Computed values

ordered AgGa₁.₅Al₀.₅ (C2/m)
functional: DFT (r2SCAN)
perceptual lightness L*: 90
a* value: -1
CIELAB b*: 1
C* value in CIELAB color space: 1

ordered Sr₀.₅Ca₀.₅Au₂ (P6/mmm)
functional: DFT (r2SCAN)
perceptual lightness L*: 76
a* value: -8
CIELAB b*: 8
C* value in CIELAB color space: 11

B2 ThSb
functional: r²SCAN+rVV10
perceptual lightness L*: 77
a* value: -3
CIELAB b*: -5
C* value in CIELAB color space: 5

WCoNiRu (Pmmm)
functional: DFT (r2SCAN)
perceptual lightness L*: 84
a* value: 1
CIELAB b*: 0.00
C* value in CIELAB color space: 1

Mg₂Ag₄ZnGa₂ (C2/m)
functional: DFT (r2SCAN)
perceptual lightness L*: 91
a* value: 0.00
CIELAB b*: 2
C* value in CIELAB color space: 2

ordered Ba₀.₅Sr₀.₅Al₂ (F4̄3m)
functional: DFT (r2SCAN)
perceptual lightness L*: 81
a* value: 2
CIELAB b*: 1
C* value in CIELAB color space: 3

SrPt₂InGe (P4/nmm)
functional: DFT (r2SCAN)
perceptual lightness L*: 80
a* value: 2
CIELAB b*: 7
C* value in CIELAB color space: 8

NaYbP₂S₆ (P1̄)
functional: DFT (r2SCAN)
perceptual lightness L*: 47
a* value: 0.00
CIELAB b*: -4
C* value in CIELAB color space: 4